{"formula": "Ti2La2O7", "sg": "#12", "case": "free holes", "xc": "HSE06 + spin-orbit coupling", "highest power factor normalised by the relaxation time at 300 K [×10¹⁰ W/(m K² s)]": 16, "highest power factor normalised by the relaxation time at 600 K [×10¹⁰ W/(m K² s)]": 25, "highest power factor normalised by the relaxation time at 900 K [×10¹⁰ W/(m K² s)]": 28}